DFT results

Compound	Space group	Method	Unit-cell volume [Å³]	Number of atoms in the cell	Volume per atom [Å³]
rock-salt NbC	Fm-3m	revPBE+D3	86.96	8	10.87